DFT-PBEsol predicts that GaP (P-6m2, No. 187) has a cell volume V (Z = 1) of 34.66 Å³ and a volume per atom of 17.33 Å³.